Q: What does r²SCANh give for rutile-type H2Mg?
A: The magnetic moment is 0.00 μB per formula unit.

Task: estimate the r2SCAN result for AsB2Cr5 (space group I4/mcm).
Answer: total spin moment per formula unit 0.00 μB

Task: estimate the r2SCAN result for β-ZnP2 (space group P21/c).
Answer: magnetic moment 0.00 μB/formula unit

Task: estimate the r2SCAN result for Co8InZr3 (space group P3m1) (remark: the magnetic order is undecided).
Answer: magnetic moment 10.46 μB per formula unit

Q: What does r2SCAN give for Lu2ScO3 (space group Pmmn)?
A: The magnetic moment is 0.00 μB per formula unit.

Q: What does r2SCAN give for VMo2SiC (space group Cmcm)?
A: The total magnetic moment is 0.00 μB per formula unit.

Task: estimate the r2SCAN result for BaO8ReV2 (space group P-3m1).
Answer: total magnetic moment 0.00 μB per formula unit

Task: estimate the r2SCAN result for CoO4Tl6 (space group P42/nmc) (remark: another spin order may be lower).
Answer: magnetic moment 3.05 μB per formula unit

Task: estimate the r2SCAN result for GdMg6Sc (space group Fm-3m).
Answer: net magnetic moment per f.u. 7.64 μB

Q: What does PBEsol give for Mo3MnIn2C2 (space group P3m1) (remark: another spin order may be lower)?
A: The magnetic moment is 1.72 μB/formula unit.

Q: What does HSE06 give for Ca2TiReO6 (space group P21/c)?
A: The net moment per formula unit is 0.00 μB.

Task: estimate the r2SCAN result for CaLu2O4 (space group R3m).
Answer: magnetic moment 0.00 μB per formula unit

Q: What does rev-vdW-DF2 give for AsSSi (space group P-1)?
A: The net moment is 0.00 μB/formula unit.

Task: estimate the r2SCAN result for K2TaNbO6 (space group R3m).
Answer: total spin moment per formula unit 0.00 μB

Task: estimate the HSEsol result for Ag13Ga7IIn7O28 (space group P3).
Answer: net magnetic moment per f.u. 0.00 μB

Q: What does HSE06+D3 give for O6TeU (space group P21/c)?
A: The magnetic moment per formula unit is 0.00 μB.

Task: estimate the PBE+U result for As6GdPd4 (space group C2/c) (remark: another spin order may be lower).
Answer: net magnetic moment 7.2 μB per formula unit

Task: estimate the r2SCAN result for AsFeInO5Zr2 (space group P21/c).
Answer: magnetic moment 0.00 μB per formula unit

Q: What does r²SCAN+rVV10 give for AlBiGe (space group Cc)?
A: The total spin moment is 0.00 μB per formula unit.

Q: What does r2SCAN give for CuMnZn4 (space group P4/mmm)?
A: The net moment per formula unit is 3.77 μB.

Task: estimate the r²SCAN+rVV10 result for Br6Cs2NaZr (space group Fm-3m).
Answer: magnetic moment 0.00 μB/formula unit

Q: What does PBE give for HfPtSi (space group Pnma)?
A: The net magnetic moment is 0.00 μB per formula unit.

Task: estimate the r²SCAN+U result for MnO4Pr (space group I41/amd) (remark: 4f moments left out).
Answer: total magnetic moment 0.00 μB per formula unit

Task: estimate the r²SCAN+rVV10 result for La4Te3S (space group R-3m).
Answer: magnetic moment 0.00 μB/formula unit